Within r²SCAN, a (010)-oriented La4CoSnBi surface (Cmcm, No. 63) (La termination above La and SnBi) is found to have a vacuum work function of 2.74 eV. Within PBEsol, a (100)-oriented Ta5Pt surface (C2/m, No. 12) (9.6-Å-thick slab) (remark: doubtful: the cells may differ in a second way, such as a distortion that only some of them made, so their differences needn't come from the stated change) is found to have a vacuum work function of 4.20 eV. Within HSE06, Cs2ZrGe2O7 (C2/c) is found to have a computed energy band gap of 5.81 eV. Within r²SCAN, the Na/diamond(110) interface is found to have a γ_int of 4.51 J m-2. Within MS-B86bl, Cu3Pb (I4/mmm, No. 139) is found to have a density of states N(E) averaged over approximately E_F ± 0.2 eV of 0.281 states/eV per atom and an average v_F of 8.960 10⁵ m/s. Within r²SCAN+rVV10, PdInBi (Cmcm, No. 63) is found to have an unscreened Drude plasma energy of 5.18 eV, an unscreened plasma energy (minimum over polarisation directions) of 4.23 eV, an energy of the lowest plasmon mode of 12.79 eV, a plasmonic quality factor −ε_1/ε_2 at 633 nm of 0.42, a solar absorptance at zero transmittance of 35 % and a fraction of daylight transmitted by a 10-nm-thick film of 20 %. Within r²SCAN+U, Co2Ti3Sb(PO4)6 (P1) is found to have a nearest-neighbour P–O distance of 1.50 Å, a nearest-neighbour Ti–O distance of 1.88 Å, a nearest-neighbour Co–O distance of 2.12 Å and a nearest-neighbour Sb–O distance of 2.23 Å. Within r²SCAN, Ti5Bi2As2 (Cmce) is found to have a principal EFG component V_zz at the Bi site of 22.3 ×10²¹ V/m², a Bi quadrupolar asymmetry parameter η_Q of 0.77, a Bi quadrupolar coupling magnitude of 227 MHz, a highest nuclear quadrupole resonance frequency of bismuth of 36.0 MHz, a principal EFG component V_zz at the As site of 1.70 ×10²¹ V/m² and an As quadrupolar asymmetry parameter η_Q of 0.43.